First-principles data

crystal; symmetry; method; mean atomic volume [Å³ per atom]
intermetallic Pd5Ag2ZnSn2; #166; DFT (r2SCAN); 16.3